Simulation summary

With r2SCAN, we obtain for hexagonal TlYCa in P6$_{3}$/mmc a unit-cell volume (Z = 2) of 173.8 Å³.

Calculations on hexagonal molybdenum monoarsenide in P6$_{3}$/mmc with PET-OMat-S (machine-learned potential) yield a volume of the unit cell (8 atoms) of 130.6 Å³ and a volume per atom of 16.32 Å³.

Calculations on monoclinic Mn$_{2}$CrS$_{3}$ in C2/m with PBEsol yield a cell volume (24 atoms) of 322.1 Å³.

Calculations on orthorhombic AgCo in Cmmm with PET-OMat-S (machine-learned potential) yield a unit cell volume (Z = 2) of 58.75 Å³ and a volume per atom of 14.69 Å³.

With MS-PBEl, we obtain for tetragonal CoRhYP$_{2}$ in I-4m2 (remark: not the ground state) a volume of the unit cell of 148.0 Å³, a number of atoms in the cell of 10 and a volume per atom of 14.80 Å³.

With r2SCAN, we obtain for tetragonal Ta$_{2}$Sc$_{2}$N in I4$_{1}$22 a cell volume V of 1036 Å³ and a number of atoms in the cell of 60.

Calculations on rhombohedral Zn$_{8}$RhMg$_{3}$ in R3m with r2SCAN yield a unit-cell volume (hexagonal axes) of 541.4 Å³ and a number of atoms in the cell of 36.

With PBEsol, we obtain for orthorhombic Mo$_{2}$V in Cmcm a conventional cell volume of 174.1 Å³ and a number of atoms in the cell of 12.

With PBEsol, we obtain for tetragonal Sn$_{2}$CdS$_{3}$ in I4/mmm a volume of the unit cell (12 atoms) of 271.3 Å³.

With MACE-MPA-0 (machine-learned potential), we obtain for trigonal Sc$_{2}$Ti$_{6}$O in P-3m1 a volume of the conventional unit cell of 151.7 Å³, a number of atoms in the cell of 9 and a volume per atom of 16.86 Å³.

Calculations on CuInW2Se8 in C2/c with PBEsol yield a volume of the unit cell of 1074 Å³, a number of atoms in the cell of 48 and a volume per atom of 22.37 Å³.

With PBEsol, we obtain for Mg8Ag6AlGa in I4/mmm a cell volume of 575.1 Å³ and a number of formula units Z of 2.

With r2SCAN, we obtain for orthorhombic Ge$_{2}$C in Cmmm a volume of the conventional unit cell (156 atoms) of 2964 Å³.

With r2SCAN+SOC, we obtain for cubic Rh$_{7}$Ti in Fm-3m a cell volume V of 441.9 Å³, a number of atoms in the cell of 32 and a volume per atom of 13.81 Å³.

Calculations on orthorhombic Nb$_{4}$Ta$_{3}$Hf in Cmmm with PBEsol yield a cell volume of 287.1 Å³, a number of formula units Z of 2 and a volume per atom of 17.95 Å³.

Calculations on orthorhombic Sc$_{5}$Si$_{9}$ in Amm2 with PBEsol yield a conventional cell volume (Z = 2) of 460.6 Å³ and a volume per atom of 16.45 Å³.